First-principles data

rVV10 run on PtClBr3 in Cc finished: volume of the unit cell (Z = 4) = 537.7 Å³
r²SCAN run on Mg6 Sr1 Zn4 in P-6m2 finished: volume of the unit cell (Z = 1) = 232.6 Å³
MACE-MPA-0 (machine-learned potential) run on C2 Pb1 Si1 in P3m1 finished: volume of the unit cell = 58.40 Å³, number of atoms in the cell = 4, volume per atom = 14.60 Å³
GGA-PBEsol run on Nb1 O6 Pb2 Zr1 in P4/mmm finished: volume of the unit cell = 137.0 Å³, number of formula units Z = 1
r²SCAN run on Al3 As3 In1 P1 in Pm finished: volume of the unit cell = 187.7 Å³, number of formula units Z = 1
r²SCAN run on sodium orthoniobate in C2 finished: volume of the unit cell (16 atoms) = 191.7 Å³, volume per atom = 11.98 Å³
r²SCAN run on Cu2 Nb1 Sn4 Ti1 in P4mm finished: volume of the unit cell (Z = 1) = 149.2 Å³
r²SCAN run on Co1 Cr1 Ga1 V1 in F-43m finished: volume of the unit cell = 198.2 Å³, number of atoms in the cell = 16
r²SCAN run on B2 Rh3 Y1 in P6/mmm finished: volume of the unit cell (6 atoms) = 78.54 Å³
r2SCAN+U run on Rb2ZnCrF6 in P4/mbm finished: volume of the unit cell (20 atoms) = 289.4 Å³, volume per atom = 14.47 Å³
r²SCAN run on Cr1 Cu1 Te2 in R3m finished: volume of the unit cell (hexagonal axes) = 286.3 Å³, number of atoms in the cell = 12
optPBE-vdW run on P2 Pt10 Ti1 Zn1 in I4/mmm finished: volume of the unit cell (Z = 2) = 438.2 Å³, volume per atom = 15.65 Å³